compound	theory	volume [Å³/atom]
cubic CdO2	PBEsol+D3(BJ)	12